{"compound": "NiCo2B3", "space_group": "P21/m", "method": "DFT (r2SCAN)", "total magnetic moment [μB/formula unit]": 0.00}
{"compound": "Ti4AlN3", "space_group": "P-6m2", "method": "DFT (r2SCAN)", "total magnetic moment [μB/formula unit]": 0.00}
{"compound": "Ag2MgNd2", "space_group": "P4/mbm", "method": "DFT (r2SCAN)", "remark": "4f moments left out", "total magnetic moment [μB/formula unit]": 0.00}
{"compound": "MnFe2Co3", "space_group": "Cmmm", "method": "PBEsol+SOC", "total magnetic moment [μB/formula unit]": 12.07}
{"compound": "In4Ti3ZrSc4", "space_group": "C2/m", "method": "HISS", "remark": "doubtful: the cell isn't fully relaxed; another spin order may be lower", "total magnetic moment [μB/formula unit]": 8.22}
{"compound": "ScAu3Cl6", "space_group": "C2/m", "method": "r2SCAN+D4", "total magnetic moment [μB/formula unit]": 0.00}
{"compound": "Cu6ScO8", "space_group": "Fm-3m", "method": "r2SCAN+U", "remark": "the magnetic order is undecided", "total magnetic moment [μB/formula unit]": 1.00}
{"compound": "Cd6AuTi", "space_group": "P4/nmm", "method": "r2SCAN+rVV10", "total magnetic moment [μB/formula unit]": 0.00}
{"compound": "InAl3P4", "space_group": "P-43m", "method": "r2SCAN+rVV10", "total magnetic moment [μB/formula unit]": 0.00}
{"compound": "Fe6Ge2B", "space_group": "P-62m", "method": "DFT (r2SCAN)", "total magnetic moment [μB/formula unit]": 13.73}
{"compound": "Pu2NiBaS4", "space_group": "Cmcm", "method": "DFT (r2SCAN)", "total magnetic moment [μB/formula unit]": 0.00}
{"compound": "FeMnTi6", "space_group": "I4/mmm", "method": "DFT (r2SCAN)", "total magnetic moment [μB/formula unit]": 0.00}
{"compound": "Ca2La3Si3", "space_group": "P63/mcm", "method": "DFT (PBEsol)", "remark": "the magnetic order is undecided", "total magnetic moment [μB/formula unit]": 0.60}
{"compound": "PtNi2Co", "space_group": "P2/m", "method": "DFT (r2SCAN)", "remark": "another spin order may be lower", "total magnetic moment [μB/formula unit]": 3.79}
{"compound": "Al3Mn4Si5", "space_group": "P2", "method": "DFT (r2SCAN)", "total magnetic moment [μB/formula unit]": 0.00}
{"compound": "CuBaLi3Te3", "space_group": "Pmm2", "method": "r2SCAN+rVV10", "total magnetic moment [μB/formula unit]": 0.00}
{"compound": "ScLaC2", "space_group": "Pbam", "method": "r2SCAN+rVV10", "total magnetic moment [μB/formula unit]": 0.00}
{"compound": "Be4YLaC4", "space_group": "P4/mmm", "method": "DFT (r2SCAN)", "total magnetic moment [μB/formula unit]": 0.00}
{"compound": "CrAgF7", "space_group": "C2/m", "method": "r2SCAN+U+rVV10", "remark": "the magnetic order is undecided", "total magnetic moment [μB/formula unit]": 1.00}
{"compound": "Mo2Cs3N5", "space_group": "I41", "method": "DFT (r2SCAN)", "total magnetic moment [μB/formula unit]": 0.00}
{"compound": "antimony telluroiodide", "space_group": "C2/m", "method": "r2SCAN+rVV10", "total magnetic moment [μB/formula unit]": 0.00}
{"compound": "L12 CdPt3", "method": "DFT (r2SCAN)", "total magnetic moment [μB/formula unit]": 0.00}
{"compound": "VCdRbBr6", "space_group": "C2", "method": "r2SCAN+U+rVV10", "total magnetic moment [μB/formula unit]": 0.00}
{"compound": "SrPF7", "space_group": "P4212", "method": "DFT (r2SCAN)", "total magnetic moment [μB/formula unit]": 0.00}